DFT results

Crystal	Symmetry	Functional	Result
CuNi4Sr2Sb3	P-4m2	DFT (r2SCAN)	conventional cell volume 194.6 Å³; number of atoms in the cell 10; volume per atom 19.46 Å³
ZnSr2AsN	P4/mmm	r2SCAN+rVV10	conventional cell volume 107.3 Å³; number of atoms in the cell 5
V12GeAs3	Fm-3	vdW-DF3-opt2	conventional cell volume 835.0 Å³; number of formula units Z 4; volume per atom 13.05 Å³
AlCuSe2	Pmn21	SevenNet-0 (machine-learned potential)	conventional cell volume 179.2 Å³; number of atoms in the cell 8
CaRbSbI6	P312	hybrid DFT (HSE06)	conventional cell volume 448.0 Å³; number of formula units Z 1
Li2BeSiO4	Pc	DFT (PBEsol)	conventional cell volume (Z = 2) 141.2 Å³; volume per atom 8.827 Å³
h-BN	P63/mmc	GFN1-xTB (tight binding)	conventional cell volume 37.31 Å³; number of formula units Z 2; volume per atom 9.327 Å³
Fe2P2O7	C2/m	DFT (PBEsol)	conventional cell volume 239.6 Å³; number of formula units Z 2
K2SeCl2F4	I4/mmm	DFT (r2SCAN)	conventional cell volume (18 atoms) 358.7 Å³
Ta2CoEu3O9	P-3m1	PBE+U	conventional cell volume 198.8 Å³; number of atoms in the cell 15; volume per atom 13.25 Å³
BeAu	R-3m	DFT (PBE)	conventional cell volume (hexagonal axes, Z = 3) 80.79 Å³
Al8P7As	Fmm2	PET-OMAD-S+D3(BJ) (machine-learned potential)	conventional cell volume 1294 Å³; number of formula units Z 4